Calculated properties

1. SrSO4 (space group P6422), at 600 K: r²SCAN κ_L along a in a single 100 nm grain 1.0 W/mK, b-axis lattice thermal conductivity of a single 100 nm grain 1.0 W/mK